compound & space group & method & Ir 5d projected DOS at the Fermi level (states/eV per Ir atom) \\
\hline
hexagonal Li-Ir compound LiIr & P6̄m2, hexagonal & r2SCAN & 0.97 \\